First-principles data

Within PBEsol, Zn₃PdNi₂ (space group P4/mmm) is found to have a ρ × λ parallel to the c axis of 17.69 10⁻¹⁶ Ω m².